Simulation summary

DFT-r2SCAN gives SiGe5O12 (space group Cm) (remark: doubtful: the cell and its end members may not have kept one structure) an energy of mixing from SiO2 and GeO2 in the Ibam structure of 4.684 meV/atom.